rock-salt SnS (space group Fm-3m) was studied in LDA (remark: doubtful: it includes the strain energy of another functional's geometry), where its total-energy difference E − E_Pnma equals 32.43 meV atom⁻¹.

Within LDA, NaMgF3 (space group Pm-3m) is found to have a total-energy difference E − E_Pnma of 69.57 meV atom⁻¹.